Computed values

CdAuIn (space group F-43m)
functional: MS-PBEl
unit cell volume: 275.5 Å³
number of formula units Z: 4

Ge₃Si₁₁ (space group Imm2, orthorhombic)
functional: SevenNet-l3i5 (machine-learned potential)
unit cell volume (Z = 2): 590.4 Å³

MgPb2ZnSe4 (space group P-42m)
functional: r2SCAN
unit-cell volume: 250.8 Å³
number of atoms in the cell: 8

TaIrCoNi (space group I-4m2)
functional: r2SCAN
unit cell volume: 106.8 Å³
number of atoms in the cell: 8

Cr2CoB2 (space group Pnma)
functional: PBE
volume of the unit cell: 183.4 Å³
number of atoms in the cell: 20

CdTi₄B₆ (space group P-6m2, hexagonal)
functional: r2SCAN
unit-cell volume (11 atoms): 115.2 Å³

AuCu3-type Pt₃Y
functional: B3LYP
conventional cell volume (4 atoms): 72.16 Å³
volume per atom: 18.04 Å³

RhY₂Mg (space group P4/mmm, tetragonal)
functional: HSE06
unit-cell volume (4 atoms): 95.02 Å³

Zn₇Mo (space group Fm-3m, cubic)
functional: PBE
cell volume V: 455.5 Å³
number of formula units Z: 4

In₄Zn₃ (space group P6/mmm, hexagonal)
functional: r2SCAN
unit-cell volume (Z = 1): 150.6 Å³

TiHf₂CN₂ (space group I4/mmm, tetragonal)
functional: r²SCAN+SOC
unit-cell volume (Z = 2): 135.0 Å³

LiGaS₂ (lithium thiogallate) (space group Fdd2, orthorhombic)
functional: r2SCAN
volume of the unit cell (Z = 8): 638.2 Å³

PdNiGe2 (space group P21/m)
functional: PBEsol
volume of the unit cell (Z = 2): 116.1 Å³
volume per atom: 14.51 Å³

K3CdB5O10 (space group P21/c)
functional: AM05
remark: it relaxed far from the starting structure
unit cell volume: 1119 Å³
number of formula units Z: 4
volume per atom: 14.73 Å³

Cu₂AgNi (space group I4/mmm, tetragonal)
functional: EAM (force field)
unit-cell volume (Z = 2): 106.5 Å³

CdLi₄Sb₂ (space group R3m, rhombohedral)
functional: r²SCAN+rVV10
volume of the unit cell (hexagonal axes): 427.4 Å³
number of atoms in the cell: 21

CrLiS₂ (space group R3m, rhombohedral)
functional: r2SCAN
conventional cell volume (hexagonal axes, Z = 3): 195.6 Å³

SrCaC4N4S4 (space group C2)
functional: PBEsol
volume of the unit cell (28 atoms): 494.3 Å³
volume per atom: 17.65 Å³

NiFeB₂ (space group Amm2, orthorhombic)
functional: PBE
cell volume V (Z = 2): 64.40 Å³

MoIrAl (space group F-43m)
functional: r²SCAN+D4
cell volume: 204.1 Å³
number of formula units Z: 4
volume per atom: 17.01 Å³

Sn₂SrSe₄ (space group Cmcm, orthorhombic)
functional: r²SCAN+rVV10
unit cell volume: 754.9 Å³
number of atoms in the cell: 28

MoCrTa₄Ti₄ (space group P-1, triclinic)
functional: HSE12s
cell volume V (Z = 1): 167.1 Å³

PbHgF₆ (space group R-3, rhombohedral)
functional: LDA
unit cell volume (hexagonal axes): 345.9 Å³
number of formula units Z: 3

AgYBaSTe₂ (space group Cmcm, orthorhombic)
functional: PET-OMAD-S (machine-learned potential)
cell volume: 673.8 Å³
number of formula units Z: 4

defect chalcopyrite Al₂CdTe₄
functional: HSEsol
conventional cell volume (Z = 2): 443.4 Å³
volume per atom: 31.67 Å³

Sn₂Ba (space group P-3m1, trigonal)
functional: rev-vdW-DF2
volume of the unit cell: 106.1 Å³
number of atoms in the cell: 3
volume per atom: 35.36 Å³

Sc2InBN4 (space group Cmmm)
functional: SevenNet-l3i5 (machine-learned potential)
conventional cell volume: 175.8 Å³
number of formula units Z: 2

TaP (tantalum phosphide) (space group P-6m2, hexagonal)
functional: r2SCAN
unit cell volume (2 atoms): 31.54 Å³

ZnSnO₃ (zinc metastannate) (space group Amm2, orthorhombic)
functional: rigid-ion Morse (force field)
unit cell volume (10 atoms): 165.8 Å³
volume per atom: 16.58 Å³

tetragonal diplatinum silicide
functional: PBE
unit cell volume (Z = 2): 94.79 Å³

Pt₅La₂B₂ (space group P4/mmm, tetragonal)
functional: r2SCAN
volume of the unit cell (Z = 1): 155.1 Å³

Mg5CdTe2O12 (space group P1)
functional: PBE0
unit cell volume (20 atoms): 229.0 Å³